Simulation summary

[r2SCAN + SOC] GeO2 (germanium dioxide) [Ama2], p-type transport (remark: The holes are so heavy that they may hop rather than move in bands, which the calculation assumes): thermopower S with 1e+18 carriers/cm³ at 300 K = 781 μV K⁻¹, thermopower S with 1e+19 carriers/cm³ at 300 K = 583 μV K⁻¹, thermopower S with 1e+20 carriers/cm³ at 300 K = 387 μV K⁻¹, thermopower S with 1e+21 carriers/cm³ at 300 K = 208 μV K⁻¹
[HSE06 + SOC] In2Se2Te [I4_1md], p-type transport: thermopower S with 1e+18 carriers/cm³ at 300 K = 434 μV K⁻¹, thermopower S with 1e+19 carriers/cm³ at 300 K = 244 μV K⁻¹, thermopower S with 1e+20 carriers/cm³ at 300 K = 102 μV K⁻¹, thermopower S with 1e+21 carriers/cm³ at 300 K = 59 μV K⁻¹
[hybrid DFT (HSE06)] half-Heusler NiSbTb [F-43m], electrons in the conduction band: thermopower S with 1e+18 carriers/cm³ at 300 K = -581 μV K⁻¹, thermopower S with 1e+19 carriers/cm³ at 300 K = -384 μV K⁻¹, thermopower S with 1e+20 carriers/cm³ at 300 K = -191 μV K⁻¹, thermopower S with 1e+21 carriers/cm³ at 300 K = -48 μV K⁻¹
[r2SCAN + SOC] olivine-type CaGaO4Y [Pnma], p-type transport: thermopower S with 1e+18 carriers/cm³ at 300 K = 730 μV K⁻¹, thermopower S with 1e+19 carriers/cm³ at 300 K = 532 μV K⁻¹, thermopower S with 1e+20 carriers/cm³ at 300 K = 334 μV K⁻¹, thermopower S with 1e+21 carriers/cm³ at 300 K = 142 μV K⁻¹
[HSE06 + SOC] RuIn3 [P42/mnm], holes: thermopower S with 1e+18 carriers/cm³ at 300 K = 484 μV K⁻¹, thermopower S with 1e+19 carriers/cm³ at 300 K = 290 μV K⁻¹, thermopower S with 1e+20 carriers/cm³ at 300 K = 119 μV K⁻¹, thermopower S with 1e+21 carriers/cm³ at 300 K = 50 μV K⁻¹
[HSE06 + SOC] inverse spinel magnesium gallate [P4_122], electrons in the conduction band: thermopower S with 1e+18 carriers/cm³ at 300 K = -341 μV K⁻¹, thermopower S with 1e+19 carriers/cm³ at 300 K = -158 μV K⁻¹, thermopower S with 1e+20 carriers/cm³ at 300 K = -44 μV K⁻¹
[r2SCAN + SOC] BaBAsO5 [P3121], electrons: thermopower S with 1e+18 carriers/cm³ at 300 K = -414 μV K⁻¹, thermopower S with 1e+19 carriers/cm³ at 300 K = -222 μV K⁻¹, thermopower S with 1e+20 carriers/cm³ at 300 K = -74 μV K⁻¹
[r2SCAN + SOC] ordered Sc0.5Al0.5N [Pmc2_1], p-type transport: thermopower S with 1e+18 carriers/cm³ at 300 K = 544 μV K⁻¹, thermopower S with 1e+19 carriers/cm³ at 300 K = 347 μV K⁻¹, thermopower S with 1e+20 carriers/cm³ at 300 K = 167 μV K⁻¹, thermopower S with 1e+21 carriers/cm³ at 300 K = 87 μV K⁻¹
[HSE06 + SOC] As3GeSi2 [C2/m], electrons in the conduction band: thermopower S with 1e+18 carriers/cm³ at 300 K = -476 μV K⁻¹, thermopower S with 1e+19 carriers/cm³ at 300 K = -282 μV K⁻¹, thermopower S with 1e+20 carriers/cm³ at 300 K = -114 μV K⁻¹, thermopower S with 1e+21 carriers/cm³ at 300 K = -34 μV K⁻¹
[r2SCAN + SOC] InMgSm [P-62m], electrons in the conduction band (remark: The undoped crystal's own electrons and holes change the coefficient by 10 μV/K or more up to 10²¹ per cm³ at 300 K, up to 10²¹ at 600 K and up to 10²¹ at 900 K, and the second set's often at heavier doping and lower temperature too. Those values hang on the overlap, and on giving electrons and holes the same relaxation time. r2SCAN can close a real gap. In the DFT code and without spin-orbit coupling, HSE06 gives these bands no gap): thermopower S with 1e+18 carriers/cm³ at 300 K = -15 μV K⁻¹, thermopower S with 1e+19 carriers/cm³ at 300 K = -15 μV K⁻¹, thermopower S with 1e+20 carriers/cm³ at 300 K = -15 μV K⁻¹, thermopower S with 1e+21 carriers/cm³ at 300 K = -22 μV K⁻¹
[r2SCAN + SOC] N4O3Si3Y2 melilite, p-type transport: thermopower S with 1e+18 carriers/cm³ at 300 K = 570 μV K⁻¹, thermopower S with 1e+19 carriers/cm³ at 300 K = 373 μV K⁻¹, thermopower S with 1e+20 carriers/cm³ at 300 K = 188 μV K⁻¹, thermopower S with 1e+21 carriers/cm³ at 300 K = 60 μV K⁻¹
[r2SCAN + SOC] C12H8FeN10 [C2/m], electrons in the conduction band (remark: The undoped crystal's own electrons and holes change the coefficient by 10 μV/K or more up to 10¹⁸ per cm³ at 900 K, and the second set's often at heavier doping and lower temperature too. Those values hang on the gap, and on giving electrons and holes the same relaxation time. r2SCAN usually makes a gap too narrow. HSE06 gives these bands a gap of 2.90 eV; The electrons are so heavy that they may hop rather than move in bands, which the calculation assumes): thermopower S with 1e+18 carriers/cm³ at 300 K = -706 μV K⁻¹, thermopower S with 1e+19 carriers/cm³ at 300 K = -507 μV K⁻¹, thermopower S with 1e+20 carriers/cm³ at 300 K = -310 μV K⁻¹, thermopower S with 1e+21 carriers/cm³ at 300 K = -117 μV K⁻¹
[r2SCAN + SOC] TiGeO4 [I-4m2], electrons: thermopower S with 1e+18 carriers/cm³ at 300 K = -615 μV K⁻¹, thermopower S with 1e+19 carriers/cm³ at 300 K = -417 μV K⁻¹, thermopower S with 1e+20 carriers/cm³ at 300 K = -220 μV K⁻¹, thermopower S with 1e+21 carriers/cm³ at 300 K = -48 μV K⁻¹
[HSE06 + SOC] ordered Mg0.5Cd0.5Se [Pmc2_1], electrons in the conduction band: thermopower S with 1e+18 carriers/cm³ at 300 K = -271 μV K⁻¹, thermopower S with 1e+19 carriers/cm³ at 300 K = -105 μV K⁻¹, thermopower S with 1e+20 carriers/cm³ at 300 K = -27 μV K⁻¹
[r2SCAN + SOC] O9P3Sb [Cc], electrons in the conduction band: thermopower S with 1e+18 carriers/cm³ at 300 K = -584 μV K⁻¹, thermopower S with 1e+19 carriers/cm³ at 300 K = -387 μV K⁻¹, thermopower S with 1e+20 carriers/cm³ at 300 K = -202 μV K⁻¹, thermopower S with 1e+21 carriers/cm³ at 300 K = -73 μV K⁻¹
[r2SCAN + SOC] BaZn2(BO3)2 [P212121], holes (remark: The holes are so heavy that they may hop rather than move in bands, which the calculation assumes): thermopower S with 1e+18 carriers/cm³ at 300 K = 826 μV K⁻¹, thermopower S with 1e+19 carriers/cm³ at 300 K = 627 μV K⁻¹, thermopower S with 1e+20 carriers/cm³ at 300 K = 429 μV K⁻¹, thermopower S with 1e+21 carriers/cm³ at 300 K = 230 μV K⁻¹
[HSE06 + SOC] ordered ZnSn0.5Ge0.5N2 [Pmn2_1], electrons in the conduction band: thermopower S with 1e+18 carriers/cm³ at 300 K = -271 μV K⁻¹, thermopower S with 1e+19 carriers/cm³ at 300 K = -105 μV K⁻¹, thermopower S with 1e+20 carriers/cm³ at 300 K = -28 μV K⁻¹
[r2SCAN + SOC] ordered Sr0.5Ca0.5CO3 [Pmc2_1], p-type transport: thermopower S with 1e+18 carriers/cm³ at 300 K = 740 μV K⁻¹, thermopower S with 1e+19 carriers/cm³ at 300 K = 542 μV K⁻¹, thermopower S with 1e+20 carriers/cm³ at 300 K = 344 μV K⁻¹, thermopower S with 1e+21 carriers/cm³ at 300 K = 153 μV K⁻¹
[r2SCAN + SOC] Ba3Ga2Sb4 [C2/m], electrons in the conduction band (remark: The undoped crystal's own electrons and holes change the coefficient by 10 μV/K or more up to 10²⁰ per cm³ at 300 K, up to 10²⁰ at 600 K and up to 10²¹ at 900 K, and the second set's often at heavier doping and lower temperature too. Those values, of which some even have their sign reversed, hang on the overlap, and on giving electrons and holes the same relaxation time. r2SCAN can close a real gap. HSE06 gives these bands no gap): thermopower S with 1e+18 carriers/cm³ at 300 K = -7 μV K⁻¹, thermopower S with 1e+19 carriers/cm³ at 300 K = -7 μV K⁻¹, thermopower S with 1e+20 carriers/cm³ at 300 K = -11 μV K⁻¹, thermopower S with 1e+21 carriers/cm³ at 300 K = -12 μV K⁻¹
[r2SCAN + SOC] BaTe2 (barium ditelluride) [Pnma], p-type transport (remark: The undoped crystal's own electrons and holes change the coefficient by 10 μV/K or more up to 10¹⁸ per cm³ at 600 K and up to 10¹⁹ at 900 K, and the second set's often at heavier doping and lower temperature too. Those values, of which some even have their sign reversed, hang on the gap, and on giving electrons and holes the same relaxation time. r2SCAN usually makes a gap too narrow. HSE06 gives these bands a gap of 0.76 eV): thermopower S with 1e+18 carriers/cm³ at 300 K = 559 μV K⁻¹, thermopower S with 1e+19 carriers/cm³ at 300 K = 362 μV K⁻¹, thermopower S with 1e+20 carriers/cm³ at 300 K = 178 μV K⁻¹, thermopower S with 1e+21 carriers/cm³ at 300 K = 40 μV K⁻¹
[r2SCAN + SOC] As4BeGe2Zn [I-42m], electrons in the conduction band (remark: The undoped crystal's own electrons and holes change the coefficient by 10 μV/K or more up to 10¹⁸ per cm³ at 300 K, up to 10¹⁹ at 600 K and up to 10¹⁹ at 900 K, and the second set's often at heavier doping and lower temperature too. Those values hang on the gap, and on giving electrons and holes the same relaxation time. r2SCAN can close a real gap. HSE06 gives these bands a gap of 0.37 eV): thermopower S with 1e+18 carriers/cm³ at 300 K = -100 μV K⁻¹, thermopower S with 1e+19 carriers/cm³ at 300 K = -116 μV K⁻¹, thermopower S with 1e+20 carriers/cm³ at 300 K = -38 μV K⁻¹
[r2SCAN + SOC] HfOSe [P2_13], electrons in the conduction band: thermopower S with 1e+18 carriers/cm³ at 300 K = -586 μV K⁻¹, thermopower S with 1e+19 carriers/cm³ at 300 K = -389 μV K⁻¹, thermopower S with 1e+20 carriers/cm³ at 300 K = -207 μV K⁻¹, thermopower S with 1e+21 carriers/cm³ at 300 K = -91 μV K⁻¹
[r2SCAN + SOC] BaCa2Ti2H14 [I4/mmm], electrons: thermopower S with 1e+18 carriers/cm³ at 300 K = -504 μV K⁻¹, thermopower S with 1e+19 carriers/cm³ at 300 K = -309 μV K⁻¹, thermopower S with 1e+20 carriers/cm³ at 300 K = -133 μV K⁻¹, thermopower S with 1e+21 carriers/cm³ at 300 K = -35 μV K⁻¹
[r2SCAN + SOC] Al2Te5 [I4/m], electrons in the conduction band: thermopower S with 1e+18 carriers/cm³ at 300 K = -424 μV K⁻¹, thermopower S with 1e+19 carriers/cm³ at 300 K = -240 μV K⁻¹, thermopower S with 1e+20 carriers/cm³ at 300 K = -123 μV K⁻¹, thermopower S with 1e+21 carriers/cm³ at 300 K = -64 μV K⁻¹
[HSE06 + SOC] Ba2Mg3H10 [C2/m], holes: thermopower S with 1e+18 carriers/cm³ at 300 K = 657 μV K⁻¹, thermopower S with 1e+19 carriers/cm³ at 300 K = 459 μV K⁻¹, thermopower S with 1e+20 carriers/cm³ at 300 K = 264 μV K⁻¹, thermopower S with 1e+21 carriers/cm³ at 300 K = 87 μV K⁻¹
[HSE06 + SOC] CuSbF6 (copper(I) hexafluoroantimonate) [Fm-3m], p-type transport: thermopower S with 1e+18 carriers/cm³ at 300 K = 779 μV K⁻¹, thermopower S with 1e+19 carriers/cm³ at 300 K = 593 μV K⁻¹, thermopower S with 1e+20 carriers/cm³ at 300 K = 394 μV K⁻¹, thermopower S with 1e+21 carriers/cm³ at 300 K = 197 μV K⁻¹
[HSE06 + SOC] Rb2Bi2(SeO3)3F2 [Cm], holes: thermopower S with 1e+18 carriers/cm³ at 300 K = 653 μV K⁻¹, thermopower S with 1e+19 carriers/cm³ at 300 K = 455 μV K⁻¹, thermopower S with 1e+20 carriers/cm³ at 300 K = 259 μV K⁻¹, thermopower S with 1e+21 carriers/cm³ at 300 K = 77 μV K⁻¹
[hybrid DFT (HSE06)] HoNaS2 [R-3m], electrons in the conduction band: thermopower S with 1e+18 carriers/cm³ at 300 K = -529 μV K⁻¹, thermopower S with 1e+19 carriers/cm³ at 300 K = -332 μV K⁻¹, thermopower S with 1e+20 carriers/cm³ at 300 K = -151 μV K⁻¹, thermopower S with 1e+21 carriers/cm³ at 300 K = -41 μV K⁻¹
[HSE06 + SOC] ordered Cd0.2Zn0.8Se [R3m], p-type transport: thermopower S with 1e+18 carriers/cm³ at 300 K = 434 μV K⁻¹, thermopower S with 1e+19 carriers/cm³ at 300 K = 238 μV K⁻¹, thermopower S with 1e+20 carriers/cm³ at 300 K = 72 μV K⁻¹, thermopower S with 1e+21 carriers/cm³ at 300 K = 29 μV K⁻¹
[r2SCAN + SOC] H10Mg3Rb4 [Cmce], p-type transport: thermopower S with 1e+18 carriers/cm³ at 300 K = 637 μV K⁻¹, thermopower S with 1e+19 carriers/cm³ at 300 K = 440 μV K⁻¹, thermopower S with 1e+20 carriers/cm³ at 300 K = 249 μV K⁻¹, thermopower S with 1e+21 carriers/cm³ at 300 K = 99 μV K⁻¹
[r2SCAN + SOC] HfSiO4 [I41/amd], electrons: thermopower S with 1e+18 carriers/cm³ at 300 K = -777 μV K⁻¹, thermopower S with 1e+19 carriers/cm³ at 300 K = -579 μV K⁻¹, thermopower S with 1e+20 carriers/cm³ at 300 K = -380 μV K⁻¹, thermopower S with 1e+21 carriers/cm³ at 300 K = -180 μV K⁻¹
[HSE06 + SOC] ThGa2 [I41/amd], holes: thermopower S with 1e+18 carriers/cm³ at 300 K = 4 μV K⁻¹, thermopower S with 1e+19 carriers/cm³ at 300 K = 39 μV K⁻¹, thermopower S with 1e+20 carriers/cm³ at 300 K = 118 μV K⁻¹, thermopower S with 1e+21 carriers/cm³ at 300 K = 36 μV K⁻¹